First-principles data

* trigonal U2N2S [P-3m1, #164]: r2SCAN permittivity at 633 nm (ε1) 3.7, permittivity at 633 nm (ε2) 7.6
* orthorhombic Ba2ScP2 [Ibam, #72]: r²SCAN+rVV10 permittivity at 633 nm (ε1) 5.9, permittivity at 633 nm (ε2) 2.5
* LaAuZnGa2 [I-4m2]: r2SCAN permittivity at 633 nm (ε1) 3.2, permittivity at 633 nm (ε2) 17
* Zr3Zn2 [P4/mmm]: r2SCAN permittivity at 633 nm (ε1) 4.2, permittivity at 633 nm (ε2) 25
* orthorhombic BaPd3Bi [Imma, #74]: r²SCAN+rVV10 permittivity at 633 nm (ε1) -0.17, permittivity at 633 nm (ε2) 15
* tetragonal Y5PtCu4 [P4/mmm, #123]: r2SCAN permittivity at 633 nm (ε1) -3.5, permittivity at 633 nm (ε2) 6.0
* ZrBeSi [P63/mmc]: r2SCAN permittivity at 633 nm (ε1) 4.0, permittivity at 633 nm (ε2) 21
* CaYRhAg [P4mm]: r2SCAN permittivity at 633 nm (ε1) -7.4, permittivity at 633 nm (ε2) 11
* BaNi4As3 [P4/mmm]: r2SCAN permittivity at 633 nm (ε1) -6.4, permittivity at 633 nm (ε2) 12
* monoclinic Ca2Au2In3 [C2/m, #12]: r2SCAN permittivity at 633 nm (ε1) -12, permittivity at 633 nm (ε2) 15
* Mo2Rh5Pt [Amm2]: r2SCAN permittivity at 633 nm (ε1) 6.7, permittivity at 633 nm (ε2) 54
* tetragonal Hf2VAuN [P4/mmm, #123]: r2SCAN permittivity at 633 nm (ε1) 9.2, permittivity at 633 nm (ε2) 20